First-principles data

Formula	Symmetry	Case	Method	Result
TiCo2Au	P4/mmm	-	r²SCAN	calculated band gap 0.00 eV
K<sub>6</sub>H<sub>2</sub>Cl<sub>3</sub>F	C2/m, #12	-	r2SCAN+rVV10	energy above hull 26 meV/atom; cohesive energy 2.97 eV/atom; density 1.97 g/cm³
Cd2VCl6	R-3	-	r2SCAN+U+rVV10	nearest neighbours (V–Cl) 2.49 Å; nearest neighbours (Cd–Cl) 2.56 Å
(100) ScMgCo<sub>4</sub> surface	F-43m, #216	terminated by half a layer of Mg over 2 Co	r²SCAN	moment within spheres of topmost atoms (Co) 1.81 μB; moment within spheres of topmost atoms (Sc) 0.42 μB